{"compound": "Nb5Ge2As", "space_group": "I4/mcm", "method": "r2SCAN", "energy above hull [meV/atom]": 36, "cohesive energy [eV/atom]": 5.91, "states at Fermi level [per eV per atom]": 0.51, "unenhanced Sommerfeld coefficient [mJ/(mol K²)]": 9.68, "density [g/cm³]": 8.50}
{"compound": "ZnMnO₂", "space_group": "I4̄2d", "method": "harmonic phonons (r2SCAN+U, with PBEsol+U's Born charges)", "ratio of the lowest phonon gap's upper edge to its lower (1 if there is no gap) by r2SCAN+U": 1.45, "zero-point energy by r2SCAN+U [meV per atom]": 57.2, "vibrational entropy at 298 K by r2SCAN+U [J/(mol K)]": 91.2, "harmonic heat capacity at 298 K by r2SCAN+U [J/(mol K)]": 80.8}
{"compound": "Ag₂Al₃", "space_group": "P1̄", "method": "r2SCAN", "energy above hull [meV/atom]": 54, "cohesive energy [eV/atom]": 3.28, "states at Fermi level [per eV per atom]": 0.31, "unenhanced Sommerfeld coefficient [mJ/(mol K²)]": 3.70, "density [g/cm³]": 6.00}
{"compound": "Rh₂CoSn", "space_group": "I4/mmm", "method": "r2SCAN", "energy above hull [meV/atom]": 15, "cohesive energy [eV/atom]": 4.98, "states at Fermi level [per eV per atom]": 0.35, "unenhanced Sommerfeld coefficient [mJ/(mol K²)]": 3.28, "density [g/cm³]": 10.83, "formation energy with spin-orbit coupling [eV/atom]": -0.261}